Computed values

We ran r²SCAN on the (001) facet of PdAuF4 (space group #15) (top layer Au, then F) and found that its WF is 6.5 eV.
We ran r2SCAN+rVV10 on Ag2BiSbTe4 (space group I-4m2) and found that its PDOS(E_F) of tellurium 5p orbitals per eV per atom of Te is 0.18.
When Mn8O13F3 (space group #6) is calculated with r2SCAN+U, the m*_h,b is 0.81 m₀ and the hole effective mass along [100] is 13 m₀.
We ran r²SCAN on Sr2PtZn3Al4 (space group #115) and found that its C11 is 123 GPa, its C12 is 21.4 GPa, its C13 is 50.6 GPa, its C33 is 107 GPa and its C66 is 31.5 GPa.
We ran r²SCAN on Ba3Pd7In2 (space group R-3m) and found that its absorption cross section per unit volume of a small sphere in water from 400 to 700 nm is 19 μm²/μm³ and its absorption cross section per unit volume of a small sphere in water from 700 to 1350 nm is 6.8 μm²/μm³.
When electrons in GaAl3P4 (space group P-43m) is calculated with PBEsol on HSE06 bands, the drift mobility at room temperature is 310 cm² V⁻¹ s⁻¹, the density-of-states-weighted mobility at room temperature is 350 cm² V⁻¹ s⁻¹, the diffusivity at room temperature is 8.0 cm²/s, the momentum relaxation time at room temperature is 81 fs, the acoustic phonon contribution to resistivity (to the nearest 5%) is 25 and the 300 K effective mass for conductivity calculations is 0.46 m₀.
When SrGaPO (space group P63mc) is calculated with r²SCAN, the heat of formation is -1.8 eV atom⁻¹.
When MoSnS2Se2 (space group C2/m) is calculated with rVV10, the heat of formation is -0.4 eV atom⁻¹.
We ran r²SCAN on the (100) surface of Ba4YPt3O12 (space group C2/m) (ending in BaO over 2 O and, on the other side, ending in Ba over O) and found that its average surface energy of the two slab faces is 0.92 J/m² and its average isotropic surface stress (positive = tensile) is 0.5 N/m.
When the (10-11) surface of Ta7W (space group R-3m) is calculated with r2SCAN+rVV10, the surface energy per unit area is 3.1 J/m².
We ran HSE06 on the antimony–zinc complex (SbSi–ZnSi) in diamond cubic silicon and found that its binding energy (Sb_Si¹⁺ + Zn_Si¹⁻ ⇌ (Sb_Si-Zn_Si)⁰, > 0 is attractive) is 0.88 eV and its binding energy (Sb_Si¹⁺ + Zn_Si²⁻ ⇌ (Sb_Si-Zn_Si)¹⁻, > 0 is attractive) is 1.20 eV.
We ran r2SCAN+rVV10 and r2SCAN on ordered GeTe0.875Se0.125 (space group #160) and found that its average LO phonon energy is 19 meV.